Calculated properties

orthorhombic Cu₃Ba₂O₅ (space group No. 71) by DFT (r2SCAN) -> elastic constant (C11) 198 GPa, elastic constant (C12) 105 GPa, elastic constant (C13) 55.4 GPa, elastic constant (C22) 226 GPa, elastic constant (C23) 61.1 GPa, elastic constant (C33) 164 GPa
orthorhombic AuPdRhLa (space group No. 47) by DFT (r2SCAN) -> states at Fermi level with spin-orbit coupling 0.38 per eV per atom
tetragonal WCu₂Te₄ (space group No. 121) by r2SCAN+rVV10 -> electrons per atom (filled shells, Te 5p) 4.3, band centre from the valence band top (filled shells, Te 5p) -2.91 eV
(0001)-oriented trigonal Nb₂SrBa₃O₉ surface (space group No. 164), half a plane of Sr termination above BaO₃, from the bulk band edges by hybrid DFT (HSE06) -> surface ionization energy 3.4 eV
tetragonal SnRhRuNb (space group No. 119) by DFT (r2SCAN) -> volume 16 Å³ per atom
(001)-oriented monoclinic ordered CuAlSe₀.₅S₁.₅ surface (space group No. 5), Cu termination above Se, from the bulk band edges by DFT (r2SCAN) -> surface electron affinity 3.3 eV
Zr4Ni7Ge6 (space group Im-3m), neutral Zr vacancy, 34-atom cell, from the pure elements by MACE-MPA-0 (machine-learned potential) -> formation energy 2.9 eV
orthorhombic Mg₃Rb₄H₁₀ (space group No. 64), missing Rb atom (V_Rb), 8f site at (0, 0.24, 0.1), in equilibrium with the host's decomposition products by r2SCAN with HSE06 band edges -> formation energy with Fermi level at valence band top (charge +1) 0.80 eV, formation energy with Fermi level at valence band top (charge -1) 4.17 eV
AgCN (space group P6mm) by GW (G0W0 from r2SCAN) -> theoretical smallest direct gap 3.677 eV
orthorhombic InAgLa (space group No. 44) by DFT (r2SCAN) -> interband ε2 (3 eV) 8.5, interband ε2 (5 eV) 5.6
K2LiPuCl6 (space group P21/c) by hybrid DFT (HSE06) -> theoretical least direct gap 3.68 eV
monoclinic hafnium(IV) oxide, Ti–F defect pair (Ti_Hf–F_O) by hybrid DFT (HSE06) (remark: shallow levels aren't counted) -> highest stable charge 1 e, lowest stable charge -1 e
tetragonal InAu₅Sr (space group No. 119) by DFT (r2SCAN) -> volume 21 Å³ per atom
La2ScAlO6 (space group P21/c), Mg on Sc's site by r2SCAN with HSE06 band edges -> emission width at 300 K (electron capture at charge 0) 0.58 eV
monoclinic ScCaBO₄ (space group No. 11) by DFT (r2SCAN) -> electron mass (at 4° from the normal to the bc plane) 5.6 m_e, electron mass (across that direction) 1.1 m_e
ZnCdSe (Zn fraction 0.375)–Hg₀.₅Zn₀.₃₇₅Cd₀.₁₂₅Se heterointerface on InP(001) by HSE06+SOC -> electron barrier from the first layer into the second -0.642 eV, hole barrier from the first layer into the second -0.259 eV, theoretical first layer's gap 1.62 eV, theoretical second layer's gap 0.717 eV
Lu₀.₃₇₅Y₀.₆₂₅VO₃ (space group No. 62), configurationally random alloy by r2SCAN+U -> formation energy -3.3 eV per atom
amorphous La57Hf43 oxide by r2SCAN+rVV10 (remark: a learned potential made the glass) -> Cahill-Pohl minimum thermal conductivity at 300 K 0.76 W/(m K), Cahill-Pohl minimum thermal conductivity at high temperature 0.82 W/(m K), longitudinal speed of sound 4.47 km/s, transverse speed of sound 2.23 km/s
Tl2S2Te (space group Cmc21), (110) surface, 17.8 Å film by DFT (r2SCAN) -> surface electron affinity 3.5 eV
rhombohedral Co₃Te₈ (space group No. 148) by DFT (r2SCAN) -> site moments (Co) 0.57 μB
PbMg2ZnTe4 (space group Pmm2) by hybrid DFT (HSE06) -> volume 35 Å³ per atom
rhombohedral GaHf₂N (space group No. 166) by DFT (r2SCAN) -> electrons per atom (filled shells, Hf 5d) 2.8, band centre from the Fermi level (filled shells, Hf 5d) -3.45 eV, electrons per atom (filled shells, Ga 4s) 1.1, band centre from the Fermi level (filled shells, Ga 4s) -6.85 eV, electrons per atom (filled shells, Ga 4p) 2.2, band centre from the Fermi level (filled shells, Ga 4p) -3.16 eV
tetragonal AuNiLaSi₂ (space group No. 119) by DFT (r2SCAN) -> reflectance (450 nm) 48 %, reflectance (550 nm) 44 %, reflectance (633 nm) 44 %, reflectance (650 nm) 44 %
AuInSn (space group Cm), Cd substituting for In (site 2 of 4), 1 in 12 by DFT (LDA) (remark: doubtful: it includes the strain energy of another functional's geometry) -> substitution energy 0.1 eV
1T-platinum disulphide by r2SCAN+rVV10 -> bulk over shear modulus 1.42, longitudinal sound speed 3.56 km/s, transverse sound speed 2.15 km/s, mean sound speed 2.37 km/s, Debye temperature 266 K, minimum lattice thermal conductivity 0.62 W/(m K)
rhombohedral ordered In₀.₂₅Ga₀.₇₅P₀.₇₅Sb₀.₂₅ (space group No. 160), +1% (0001) biaxial strain by GFN1-xTB (tight binding) -> lowest optical phonon at the zone centre (negative if imaginary) 34.01 cm⁻¹
Ge₃₁S₅₀Se₁₉ glass by r2SCAN+rVV10 (remark: a learned potential made the glass; its conductivities tend to be high) -> Cahill-Pohl minimum thermal conductivity at 300 K 0.30 W/(m K), Cahill-Pohl minimum thermal conductivity at high temperature 0.30 W/(m K), longitudinal speed of sound 2.45 km/s, transverse speed of sound 1.38 km/s
cubic GaIrFeTi (space group No. 216) by DFT (r2SCAN) -> theoretical least direct gap 0.18 eV, theoretical band gap with spin-orbit coupling 0.13 eV
cubic Zn₄CrMg (space group No. 216) by DFT (r2SCAN) -> theoretical band gap 0.0 eV
monoclinic Sn₃Mn₃Te₂O₁₆ (space group No. 8) by r2SCAN+U -> magnetisation 0.19 T
orthorhombic Zn₆Ti₅Zr (space group No. 71) by DFT (r2SCAN) -> elastic constant (C44) 101 GPa, elastic constant (C55) 18.5 GPa, elastic constant (C66) 95.4 GPa
Ca8Te3SeF8 (space group C2/m), on the lattice of Ca8Te3SeH8 by DFT-PBEsol (remark: doubtful) -> electron effective mass 1.40 electron masses